{"compound": "intermetallic ScTiCo₄Ga₆", "space_group": "Amm2", "method": "WC", "conventional cell volume (24 atoms) [Å³]": 339.3}
{"compound": "erbium monosilicide (ErSi)", "space_group": "Pnma", "method": "DFT-r2SCAN", "conventional cell volume (8 atoms) [Å³]": 166.5}
{"compound": "lead cadmium sulfide Pb₂CdS₃", "space_group": "Immm", "method": "DFT-r2SCAN", "conventional cell volume [Å³]": 294.5, "number of atoms in the cell": 12}
{"compound": "Pb₂SnSTe₂", "space_group": "P3̄m1", "method": "PET-OMat-S (machine-learned potential)", "conventional cell volume [Å³]": 190.1, "number of formula units Z": 1}
{"compound": "intermetallic FeCoPtRh", "space_group": "Pmmm", "method": "SevenNet-0 (machine-learned potential)", "conventional cell volume (4 atoms) [Å³]": 52.71, "volume per atom [Å³]": 13.18}
{"compound": "GaTaO4", "space_group": "Cmmm", "method": "DFT (LDA)", "conventional cell volume [Å³]": 128.6, "number of atoms in the cell": 12}
{"compound": "TlGaAl3As5", "space_group": "Imm2", "method": "DFT-r2SCAN", "conventional cell volume [Å³]": 484.3, "number of atoms in the cell": 20}
{"compound": "intermetallic TiNi₂Zn", "space_group": "P4/mmm", "method": "DFT (LDA)", "conventional cell volume [Å³]": 47.41, "number of formula units Z": 1}
{"compound": "gold antimonide Au₃Sb₂", "space_group": "R3̄m", "method": "DFT-r2SCAN", "conventional cell volume (hexagonal axes, Z = 3) [Å³]": 336.4}
{"compound": "cesium indium scandium sulfide Cs₂InScS₄", "space_group": "P3̄m1", "method": "PET-MAD-S 1.6 (machine-learned potential)", "conventional cell volume [Å³]": 211.4, "number of atoms in the cell": 8}
{"compound": "Mg₁₂CuBS₁₄", "space_group": "P1", "method": "r²SCANh", "conventional cell volume (Z = 1) [Å³]": 595.6}
{"compound": "strontium phosphide SrP₃", "space_group": "C2/m", "method": "DFT-r2SCAN", "conventional cell volume (16 atoms) [Å³]": 356.5, "volume per atom [Å³]": 22.28}
{"compound": "intermetallic SrMg₂In", "space_group": "F4̄3m", "method": "DFT-HSE06", "conventional cell volume [Å³]": 437.4, "number of formula units Z": 4, "volume per atom [Å³]": 27.34}
{"compound": "platinum palladium chloride PtPdCl₈", "space_group": "Imm2", "method": "PET-MAD-S 1.6 (machine-learned potential)", "conventional cell volume (Z = 2) [Å³]": 454.6}
{"compound": "barium strontium titanium oxide BaSr₃Ti₄O₁₂", "space_group": "Amm2", "method": "SG4", "conventional cell volume [Å³]": 482.4, "number of formula units Z": 2, "volume per atom [Å³]": 12.06}
{"compound": "AlB2-type MgB2", "space_group": "P6/mmm", "method": "mBEEF", "conventional cell volume (3 atoms) [Å³]": 28.31}
{"compound": "cubic antiperovskite Sr₃GeO", "method": "DFT-r2SCAN", "conventional cell volume (Z = 1) [Å³]": 128.4, "volume per atom [Å³]": 25.67}
{"compound": "yttrium lutetium copper carbide YLu₃Cu₄C₄", "space_group": "I4̄2m", "method": "r²SCAN+SOC", "conventional cell volume (Z = 2) [Å³]": 359.8}
{"compound": "CoGe", "space_group": "P63/mmc", "method": "DFT-PBEsol", "conventional cell volume (4 atoms) [Å³]": 63.40}
{"compound": "aluminum scandium indium nitride AlScIn₂N₄", "space_group": "Cmmm", "method": "PET-OMat-S (machine-learned potential)", "conventional cell volume (16 atoms) [Å³]": 185.6, "volume per atom [Å³]": 11.60}
{"compound": "Zn₈SeTe₇", "space_group": "Pmm2", "method": "DFT-PBEsol", "conventional cell volume [Å³]": 435.5, "number of formula units Z": 1}
{"compound": "intermetallic TmAu₃", "space_group": "Pmmn", "method": "DFT-r2SCAN", "conventional cell volume (8 atoms) [Å³]": 153.3}
{"compound": "RuIr6Ni", "space_group": "P4/mmm", "method": "DFT-HSE06", "conventional cell volume (Z = 1) [Å³]": 108.2}
{"compound": "platinum gallium antimonide Pt₆GaSb", "space_group": "P4/mmm", "method": "PET-OMAD-S (machine-learned potential)", "conventional cell volume [Å³]": 124.2, "number of atoms in the cell": 8}